DFT results

Task: estimate the r2SCAN meta-GGA result for Ac₂H₂STe [P3̄m1].
Answer: conventional cell volume (Z = 1) 137.2 Å³ and volume per atom 22.86 Å³